Computed values

Q: What does r2SCAN give for orthorhombic Au2 Ca2 Ga1 in Immm, no. 71?
A: The elastic constant (C11) is 100 GPa, the elastic constant (C12) is 75.6 GPa, the elastic constant (C13) is 43.5 GPa, the elastic constant (C22) is 75.1 GPa, the elastic constant (C23) is 43.5 GPa and the elastic constant (C33) is 84.8 GPa.

Task: estimate the r2SCAN with HSE06 band edges result for Siᵢ in tetragonal Ga2 S1 Si1 in I4̄2d, no. 122.
Answer: unpaired electrons (charge +2) 0.00, unpaired electrons (charge +1) 1, unpaired electrons (charge 0) 0.00, unpaired electrons (charge -1) 1 and unpaired electrons (charge -2) 0.00

Task: estimate the r2SCAN result for LaRh3GeB in Cmcm.
Answer: colour CIELAB (L*) 75, colour CIELAB (a*) 2, colour CIELAB (b*) 0.00 and colour CIELAB (C*) 2

Q: What does r2SCAN give for Cs2RbHoF6 in P21/c?
A: The distance to the next valence band is 0.00 eV.

Q: What does HSE06 + spin-orbit coupling give for p-type carriers in tetragonal thallium periodate in I4₁/a, no. 88?
A: The Seebeck coefficient at 900 K (doping 1e+18 per cm³) is 825 μV/K, the Seebeck coefficient at 900 K (doping 1e+19 per cm³) is 626 μV/K, the Seebeck coefficient at 900 K (doping 1e+20 per cm³) is 427 μV/K and the Seebeck coefficient at 900 K (doping 1e+21 per cm³) is 226 μV/K.

Q: What does r2SCAN give for orthorhombic scandium monogermanide in Cmcm, no. 63?
A: The permittivity at 633 nm (ε1) is 5.9 and the permittivity at 633 nm (ε2) is 13.

Task: estimate the r2SCAN+rVV10 result for tetragonal Ga4 I5 Li1 in I4, no. 79.
Answer: mean Bader charge (Li) 0.91 e, mean Bader charge (Ga) 0.55 e and mean Bader charge (I) -0.62 e

Task: estimate the r2SCAN+rVV10 and r2SCAN result for monoclinic S1 Se1 Sn2 in P2₁/m, no. 11.
Answer: electron Frohlich coupling 0.479, electron polaron binding 13 meV, electron polaron mass 0.31 m_e, hole Frohlich coupling 0.565, hole polaron binding 15 meV and hole polaron mass 0.40 m_e